| Crystal | Symmetry | Theory | Result |
|---|---|---|---|
| Ga2Rh2Y | P4/nmm, no. 129 | r2SCAN | electric field gradient V_zz at Y 0.48 ×10²¹ V/m²; electric field gradient asymmetry η at the yttrium nucleus 0.00 |
| SrAlF5 | C2/c | r2SCAN | electric field gradient V_zz at Sr -2.78 ×10²¹ V/m²; electric field gradient asymmetry η at the strontium nucleus 0.38; Sr quadrupolar coupling magnitude 20.5 MHz; Sr NQR frequency ν_NQR (highest line) 3.38 MHz; electric field gradient V_zz at Al 2.87 ×10²¹ V/m²; electric field gradient asymmetry η at the aluminum nucleus 0.83 |
| FeSbS | Pbca, no. 61 | r2SCAN | electric field gradient V_zz at S -4.57 ×10²¹ V/m²; electric field gradient asymmetry η at the sulfur nucleus 0.30; S quadrupolar coupling magnitude 7.68 MHz; S NQR frequency ν_NQR (highest line) 3.89 MHz |
| ScAgInSn | Pmmm | r2SCAN | electric field gradient V_zz at Sc 0.52 ×10²¹ V/m²; electric field gradient asymmetry η at the scandium nucleus 0.68; Sc quadrupolar coupling magnitude 2.75 MHz; Sc NQR frequency ν_NQR (highest line) 0.560 MHz; electric field gradient V_zz at Ag 2.45 ×10²¹ V/m²; electric field gradient asymmetry η at the silver nucleus 0.50 |
| SnTiScC | P6_3mc, no. 186 | r2SCAN | electric field gradient V_zz at Sc 1.54 ×10²¹ V/m²; electric field gradient asymmetry η at the scandium nucleus 0.00; Sc quadrupolar coupling magnitude 8.19 MHz; Sc NQR frequency ν_NQR (highest line) 1.76 MHz; electric field gradient V_zz at Ti 1.61 ×10²¹ V/m²; electric field gradient asymmetry η at the titanium nucleus 0.00 |
| La4Mg | R-3m | r2SCAN | electric field gradient V_zz at Mg -0.13 ×10²¹ V/m²; electric field gradient asymmetry η at the magnesium nucleus 0.00; Mg quadrupolar coupling magnitude 0.630 MHz; Mg NQR frequency ν_NQR (highest line) 0.189 MHz |
| BiLa4As2 | Cmcm, no. 63 | r2SCAN+rVV10 | electric field gradient V_zz at Bi -21.9 ×10²¹ V/m²; electric field gradient asymmetry η at the bismuth nucleus 0.87; Bi quadrupolar coupling magnitude 224 MHz; Bi NQR frequency ν_NQR (highest line) 34.9 MHz; electric field gradient V_zz at As -1.42 ×10²¹ V/m²; electric field gradient asymmetry η at the arsenic nucleus 0.62 |
| UYLiSe4 | Imma, no. 74 | r2SCAN+rVV10 | electric field gradient V_zz at Li -0.022 ×10²¹ V/m²; electric field gradient asymmetry η at the lithium nucleus 0.51; Li quadrupolar coupling magnitude 0.021 MHz; Li NQR frequency ν_NQR (highest line) 0.011 MHz; electric field gradient V_zz at Y 0.97 ×10²¹ V/m²; electric field gradient asymmetry η at the yttrium nucleus 0.05 |
| La4AsP2O | Cmcm, no. 63 | r2SCAN+rVV10 | electric field gradient V_zz at As 10.0 ×10²¹ V/m²; electric field gradient asymmetry η at the arsenic nucleus 0.21; As quadrupolar coupling magnitude 75.4 MHz; As NQR frequency ν_NQR (highest line) 38.0 MHz; electric field gradient V_zz at P -0.78 ×10²¹ V/m²; electric field gradient asymmetry η at the phosphorus nucleus 0.38 |
| Ta5Ga2As | Fmmm | r2SCAN | electric field gradient V_zz at As 11.0 ×10²¹ V/m²; electric field gradient asymmetry η at the arsenic nucleus 0.56; As quadrupolar coupling magnitude 82.9 MHz; As NQR frequency ν_NQR (highest line) 43.6 MHz |
| PtPd2Nb | Pmmn, no. 59 | r2SCAN | electric field gradient V_zz at Nb 4.20 ×10²¹ V/m²; electric field gradient asymmetry η at the niobium nucleus 0.64; Nb quadrupolar coupling magnitude 32.5 MHz; Nb NQR frequency ν_NQR (highest line) 5.24 MHz |
| ordered Sr0.75Ca0.25CuO2 | Pmmm, no. 47 | r2SCAN+U | electric field gradient V_zz at Ca -2.54 ×10²¹ V/m²; electric field gradient asymmetry η at the calcium nucleus 0.77; Ca quadrupolar coupling magnitude 2.50 MHz; Ca NQR frequency ν_NQR (highest line) 0.502 MHz |
| InMgY | P-62m, no. 189 | r2SCAN | electric field gradient V_zz at Y -5.75 ×10²¹ V/m²; electric field gradient asymmetry η at the yttrium nucleus 0.98; electric field gradient V_zz at Mg 0.23 ×10²¹ V/m²; electric field gradient asymmetry η at the magnesium nucleus 0.44; Mg quadrupolar coupling magnitude 1.10 MHz; Mg NQR frequency ν_NQR (highest line) 0.319 MHz |
| Sr6Si2NF | Fm-3m, no. 225 | r2SCAN+rVV10 | electric field gradient V_zz at F 0.00 ×10²¹ V/m² |
| Ti3Ir2Zn2 | Cmmm | r2SCAN | electric field gradient V_zz at Zn 7.74 ×10²¹ V/m²; electric field gradient asymmetry η at the zinc nucleus 0.30; Zn quadrupolar coupling magnitude 22.8 MHz; Zn NQR frequency ν_NQR (highest line) 6.74 MHz |
| GaFeMn | I4mm, no. 107 | r2SCAN | electric field gradient V_zz at Mn -0.14 ×10²¹ V/m²; electric field gradient asymmetry η at the manganese nucleus 0.00; Mn quadrupolar coupling magnitude 1.15 MHz; Mn NQR frequency ν_NQR (highest line) 0.346 MHz; electric field gradient V_zz at Fe 2.21 ×10²¹ V/m²; electric field gradient asymmetry η at the iron nucleus 0.00 |
| Ca3PI3 | I4_132, no. 214 | r2SCAN+rVV10 | electric field gradient V_zz at Ca -1.25 ×10²¹ V/m²; electric field gradient asymmetry η at the calcium nucleus 0.90; Ca quadrupolar coupling magnitude 1.23 MHz; Ca NQR frequency ν_NQR (highest line) 0.241 MHz; electric field gradient V_zz at P -0.056 ×10²¹ V/m²; electric field gradient asymmetry η at the phosphorus nucleus 0.00 |
| V2Co9Pd | P4/mmm | r2SCAN | electric field gradient V_zz at V -0.16 ×10²¹ V/m²; electric field gradient asymmetry η at the vanadium nucleus 0.00; V quadrupolar coupling magnitude 0.197 MHz; V NQR frequency ν_NQR (highest line) 0.042 MHz |
| TaNaSeS | P6_3mc, no. 186 | r2SCAN | electric field gradient V_zz at Na -0.87 ×10²¹ V/m²; electric field gradient asymmetry η at the sodium nucleus 0.00; Na quadrupolar coupling magnitude 2.18 MHz; Na NQR frequency ν_NQR (highest line) 1.09 MHz; electric field gradient V_zz at Ta -8.13 ×10²¹ V/m²; electric field gradient asymmetry η at the tantalum nucleus 0.00 |
| LaSrSe2 | P4/mmm, no. 123 | r2SCAN+rVV10 | electric field gradient V_zz at Sr 0.51 ×10²¹ V/m²; electric field gradient asymmetry η at the strontium nucleus 0.00; Sr quadrupolar coupling magnitude 3.78 MHz; Sr NQR frequency ν_NQR (highest line) 0.631 MHz; electric field gradient V_zz at La 1.15 ×10²¹ V/m²; electric field gradient asymmetry η at the lanthanum nucleus 0.00 |
| Mg2YSi2 | P4/mmm, no. 123 | r2SCAN | electric field gradient V_zz at Si 0.42 ×10²¹ V/m²; electric field gradient asymmetry η at the silicon nucleus 0.00 |
| MnSiB | P2_1/m, no. 11 | r2SCAN | electric field gradient V_zz at Mn -7.07 ×10²¹ V/m²; electric field gradient asymmetry η at the manganese nucleus 0.88; Mn quadrupolar coupling magnitude 56.4 MHz; Mn NQR frequency ν_NQR (highest line) 15.2 MHz; electric field gradient V_zz at Si -5.38 ×10²¹ V/m²; electric field gradient asymmetry η at the silicon nucleus 0.76 |
| La2MgIr2Al | Ibam | r2SCAN | electric field gradient V_zz at La 1.85 ×10²¹ V/m²; La quadrupolar coupling magnitude 9.22 MHz; La NQR frequency ν_NQR (highest line) 1.97 MHz; electric field gradient V_zz at Mg 0.24 ×10²¹ V/m²; electric field gradient asymmetry η at the magnesium nucleus 0.30 |
| CsRbSnSe3 | C2/m | r2SCAN+rVV10 | electric field gradient V_zz at Cs 5.69 ×10²¹ V/m²; electric field gradient asymmetry η at the cesium nucleus 0.10; Cs quadrupolar coupling magnitude 0.472 MHz; Cs NQR frequency ν_NQR (highest line) 0.101 MHz; electric field gradient V_zz at Rb 1.58 ×10²¹ V/m²; electric field gradient asymmetry η at the rubidium nucleus 0.87 |
| SrPtIn4 | Cmcm | r2SCAN | electric field gradient V_zz at Sr 4.71 ×10²¹ V/m²; electric field gradient asymmetry η at the strontium nucleus 0.02; Sr quadrupolar coupling magnitude 34.7 MHz; Sr NQR frequency ν_NQR (highest line) 5.79 MHz |
| Al2ZnAg6 | C2/c, no. 15 | r2SCAN | electric field gradient V_zz at Zn 0.64 ×10²¹ V/m²; electric field gradient asymmetry η at the zinc nucleus 0.95; Zn quadrupolar coupling magnitude 1.87 MHz; Zn NQR frequency ν_NQR (highest line) 0.500 MHz; electric field gradient V_zz at Al -0.44 ×10²¹ V/m²; electric field gradient asymmetry η at the aluminum nucleus 0.23 |
| Zn3Ag2Y | P6/mmm, no. 191 | r2SCAN | electric field gradient V_zz at Y 4.68 ×10²¹ V/m²; electric field gradient asymmetry η at the yttrium nucleus 0.00; electric field gradient V_zz at Ag -5.29 ×10²¹ V/m²; electric field gradient asymmetry η at the silver nucleus 0.00; electric field gradient V_zz at Zn -3.14 ×10²¹ V/m²; electric field gradient asymmetry η at the zinc nucleus 0.68 |
| Bi2Sn6Ru | P-62m, no. 189 | r2SCAN+rVV10 | electric field gradient V_zz at Ru -0.51 ×10²¹ V/m²; electric field gradient asymmetry η at the ruthenium nucleus 0.00; Ru quadrupolar coupling magnitude 5.65 MHz; Ru NQR frequency ν_NQR (highest line) 1.69 MHz; electric field gradient V_zz at Bi -24.3 ×10²¹ V/m²; electric field gradient asymmetry η at the bismuth nucleus 0.00 |
| C16H12N2NiO8S4 | P-1, no. 2 | r2SCAN+rVV10 | electric field gradient V_zz at N 2.12 ×10²¹ V/m²; electric field gradient asymmetry η at the nitrogen nucleus 0.16; N quadrupolar coupling magnitude 1.05 MHz; N NQR frequency ν_NQR (highest line) 0.827 MHz; electric field gradient V_zz at Ni -13.4 ×10²¹ V/m²; electric field gradient asymmetry η at the nickel nucleus 0.04 |
| CsYCdSe3 | Cmcm | r2SCAN+rVV10 | electric field gradient V_zz at Cd -7.09 ×10²¹ V/m²; electric field gradient asymmetry η at the cadmium nucleus 0.06 |
| C14H15N3S | P-1 | r2SCAN+rVV10 | electric field gradient V_zz at S 21.4 ×10²¹ V/m²; electric field gradient asymmetry η at the sulfur nucleus 0.58; S quadrupolar coupling magnitude 36.0 MHz; S NQR frequency ν_NQR (highest line) 19.0 MHz |
| beta1-ThK2F6 | - | r2SCAN | electric field gradient V_zz at K 2.04 ×10²¹ V/m²; electric field gradient asymmetry η at the potassium nucleus 0.00; K quadrupolar coupling magnitude 2.97 MHz; K NQR frequency ν_NQR (highest line) 1.48 MHz; electric field gradient V_zz at Th -6.94 ×10²¹ V/m²; electric field gradient asymmetry η at the thorium nucleus 0.00 |